Computed values

Compound	Space group	Method	Result
Zr8O3N4	No. 166	DFT-r2SCAN	unit cell volume (hexagonal axes) 577.8 Å³; number of formula units Z 3; volume per atom 12.84 Å³
alpha-SrSiO3	C2/c	HSEsol	cell volume 873.0 Å³; number of atoms in the cell 60; volume per atom 14.55 Å³
zirconium monotelluride	No. 187	DFT-PBE	unit cell volume (2 atoms) 48.50 Å³
Au2AgPd7Sn2	Cm	DFT-HSE06	conventional cell volume 395.3 Å³; number of formula units Z 2
Zn3CdTe4	P-43m	Stillinger-Weber (force field)	unit cell volume 237.5 Å³; number of atoms in the cell 8; volume per atom 29.68 Å³
Zr2CTl MAX phase	-	revPBE	unit cell volume (8 atoms) 152.1 Å³
Cs2BaHfS4	No. 164	RPBE	unit cell volume (Z = 1) 260.2 Å³; volume per atom 32.53 Å³
marcasite-type RuP2	Pnnm	AM05	unit cell volume (Z = 2) 85.07 Å³
β-tricalcium dinitride	-	DFT-HSE06	volume of the unit cell (hexagonal axes, 30 atoms) 542.7 Å³; volume per atom 18.09 Å³
TiCo7	No. 225	DFT-PBEsol	volume of the unit cell (32 atoms) 343.0 Å³; volume per atom 10.72 Å³
LuAuP2	P4/nmm	MACE-MPA-0 (machine-learned potential)	unit cell volume 144.1 Å³; number of atoms in the cell 8; volume per atom 18.01 Å³
SrCdO2	No. 152	r2SCAN+rVV10	unit cell volume 212.1 Å³; number of formula units Z 3